Computed values

monoclinic La2Ga2Ge3 (No. 12) by r2SCAN, quasi-harmonic to first order, at constant pressure, with the electrons' part, if any => Cp(300 K) from r2SCAN 173.6 J/(mol K)